Computed values

Crystal & Symmetry & Method & Remark & Result \\
\hline
wurtzite HgTe & - & PBE+D3 & doubtful & unit cell volume 141.2 Å³; number of formula units Z 2 \\
La10P3Sn3 & P-62m & DFT-r2SCAN & - & unit cell volume 493.8 Å³; number of formula units Z 1; volume per atom 30.86 Å³ \\
WMo3 & P4/mmm & EAM (force field) & - & unit cell volume 63.02 Å³; number of formula units Z 1; volume per atom 15.76 Å³ \\
P4Ru6Zr & P-6m2 & LAK & - & unit cell volume (Z = 1) 154.6 Å³ \\
BaP3 & C2/m & r2SCAN+rVV10 & - & unit cell volume 393.4 Å³; number of formula units Z 4 \\
PdW3 & Pm-3n & DFT-r2SCAN & - & unit cell volume 125.2 Å³; number of atoms in the cell 8 \\
CoNNa & Cmcm & DFT-r2SCAN & - & unit cell volume 159.4 Å³; number of formula units Z 4 \\
Ag6NbPS8 & P-4m2 & DFT-r2SCAN & - & unit cell volume 479.0 Å³; number of atoms in the cell 16 \\